Computed values

formula, space group, system, theory, remark, result
α-aluminum oxide, -, N_O–F_O pair, PBE0, F_O–N_O(+4) may not be converged; the host may rearrange around F_O–N_O(+4), (4+/3+) CTL above the VBM 0.97 eV
Cd3ZnTe4, P-43m, point defect H_i, DD-RSH-CAM, -, (+/−) CTL above the VBM 1.35 eV; (+/−) CTL below the CBM 0.77 eV